ordered Ti0.5Zr0.5GeAs in P4mm by PBEsol → C33 242.5 GPa, C44 63.38 GPa, ν_VRH 0.226, longitudinal acoustic velocity (polycrystalline average) 5.793 km/s, vt (polycrystal) 3.448 km/s, elastic Debye temperature θD 439.6 K
Ca2Ag in Pnma by r2SCAN → Ag 4d orbital occupancy per atom 9.9, occupied Ag 4d band center relative to the Fermi level -5.22 eV
K2Co(SeO4)2·2H2O in P-1 by r2SCAN+U → hole effective mass along a 9.1 m0
Mo4S3SeTe4 in P3m1 by r2SCAN+rVV10 → volume per atom 21.9 Å^3/atom